Crystal	Space group	Functional	Result
VRh4Zn2Sn	P4/mmm	r2SCAN + SOC	magnetic anisotropy constant -0.45 MJ/m³; magnetic anisotropy energy -0.32 meV per magnetic atom
Mg<sub>3</sub>NbCo<sub>8</sub>	P3m1	r2SCAN + SOC	magnetic anisotropy constant 0.68 MJ/m³; magnetic anisotropy energy 0.083 meV per magnetic atom; magnetic anisotropy field 1.9 T; magnetic hardness parameter 1.02; bound on the energy product 162 kJ/m³; spin magnetisation 0.90 T
CoRu4Ir	Amm2	r2SCAN + SOC	magnetic anisotropy constant 0.15 MJ/m³; magnetic anisotropy energy 0.075 meV per magnetic atom
Ta4MoFe	P4/mmm	r2SCAN + SOC	magnetic anisotropy constant 1.52 MJ/m³; magnetic anisotropy energy 0.93 meV per magnetic atom
HfVFe	Amm2	r2SCAN + SOC	magnetic anisotropy constant 5.51 MJ/m³; magnetic anisotropy energy 1.0 meV per magnetic atom; magnetic anisotropy field 67 T; magnetic hardness parameter 12.71; spin magnetisation 0.21 T
YMgNi<sub>10</sub>	Pmmm	r2SCAN + SOC	magnetic anisotropy constant 0.52 MJ/m³; magnetic anisotropy energy 0.050 meV per magnetic atom; magnetic anisotropy field 3.9 T; magnetic hardness parameter 2.43; bound on the energy product 22 kJ/m³; spin magnetisation 0.33 T
Na3Cr(PO4)2	C2/m	r2SCAN + SOC	magnetic anisotropy constant 0.026 MJ/m³; magnetic anisotropy energy 0.025 meV per magnetic atom
TlSnVBr6	P312	r2SCAN + SOC	magnetic anisotropy constant 0.29 MJ/m³; magnetic anisotropy energy 0.55 meV per magnetic atom
BaFeAsO	P4/nmm	r2SCAN + SOC	magnetic anisotropy constant 0.46 MJ/m³; magnetic anisotropy energy 0.26 meV per magnetic atom
FeRh<sub>2</sub>Cu	P4/mmm	r2SCAN + SOC	magnetic anisotropy constant -1.64 MJ/m³; magnetic anisotropy energy -0.53 meV per magnetic atom
MnPd4Zn	C2/m	r2SCAN + SOC	magnetic anisotropy constant 0.071 MJ/m³; magnetic anisotropy energy 0.039 meV per magnetic atom
Cr<sub>3</sub>RhB<sub>3</sub>	Cmcm	r2SCAN + SOC	magnetic anisotropy constant 1.00 MJ/m³; magnetic anisotropy energy 0.14 meV per magnetic atom